Within r²SCAN, Sr$_{2}$MnPt$_{4}$Ga$_{3}$ intermetallic in #115 is found to have a nearest neighbours (Pt–Ga) of 2.55 Å, a nearest neighbours (Mn–Pt) of 2.59 Å and a nearest neighbours (Sr–Pt) of 3.26 Å.

Within r²SCAN with HSE06 band edges, interstitial gold in baddeleyite-type hafnium oxide (remark: further charges may be stable) is found to have a zero phonon line (hole capture at charge -1) of 3.47 eV, a relaxation energy (hole capture at charge -1) of 1.02 eV, an emission peak if radiative (hole capture at charge -1) of 2.45 eV and an emission width at 300 K (hole capture at charge -1) of 0.62 eV.

Mg$_{3}$RhCd$_{2}$ intermetallic in #123 (on the lattice of Mg3RhAg2) was studied in PBEsol, where its mean distance to the nearest neighbour equals 2.747 Å and its mean distance from the Cd site to its 14 nearest neighbours equals 3.035 Å.

Within r²SCAN+rVV10, Rb2Sc2As2O in I4/mmm is found to have a volume of 24.0 Å³ per atom.